{"compound": "RbNaCO3", "space_group": "P63/mmc", "method": "r²SCAN", "shear modulus [GPa]": 15, "Young's modulus [GPa]": 40}
{"compound": "tetragonal AgFSSr", "space_group": "P4/nmm", "method": "r²SCAN", "shear modulus [GPa]": 32, "Young's modulus [GPa]": 82}
{"compound": "trigonal Mg2Pd3Y", "space_group": "P-3m1", "method": "r²SCAN", "shear modulus [GPa]": 25, "Young's modulus [GPa]": 70}
{"compound": "Rb2Hg7", "space_group": "P-3m1", "method": "r²SCAN", "shear modulus [GPa]": 6, "Young's modulus [GPa]": 15}
{"compound": "alpha-Cl3CsPb", "method": "r2SCAN+rVV10", "shear modulus [GPa]": 11, "Young's modulus [GPa]": 29, "lab value": "shear modulus 5.67 GPa (cubic perovskite, single crystal, 323 K, isotropic Hill average from single-crystal elastic constants, ultrasonic pulse)"}
{"compound": "trigonal La2O2Se", "space_group": "P-3m1", "method": "r2SCAN+rVV10", "shear modulus [GPa]": 52, "Young's modulus [GPa]": 133}
{"compound": "tetragonal BO4Ta", "space_group": "I4_1/a", "method": "r²SCAN", "shear modulus [GPa]": 159, "Young's modulus [GPa]": 410}
{"compound": "rhombohedral B2Gd3Ir7", "space_group": "R-3m", "method": "r²SCAN", "shear modulus [GPa]": 84, "Young's modulus [GPa]": 225}